Simulation summary

Ag2Au4Ga (C2/m) by r²SCAN → ρλ product along the least favorable axis 17.8 ×10⁻¹⁶ Ω m²
Nb2Pd4Pt (C2/m) by r²SCAN → ρλ product along the least favorable axis 20.5 ×10⁻¹⁶ Ω m²
Sc2ReB6 (Pbam) by r²SCAN → ρλ product along the least favorable axis 65.9 ×10⁻¹⁶ Ω m²
SrAgAl4 (Cmcm) by r²SCAN → ρλ product along the least favorable axis 32.4 ×10⁻¹⁶ Ω m²
Sc4Cu3Al (P4/mmm) by r²SCAN → ρλ product along the least favorable axis 16.1 ×10⁻¹⁶ Ω m²
La2Mg5Ag3 (Cmc21) by r²SCAN → ρλ product along the least favorable axis 46.1 ×10⁻¹⁶ Ω m²
LaSc2Pd (P4/mmm) by r²SCAN → ρλ product along the least favorable axis 56.3 ×10⁻¹⁶ Ω m²
Zr2AuN (Cmcm) by r²SCAN → ρλ product along the least favorable axis 43.7 ×10⁻¹⁶ Ω m²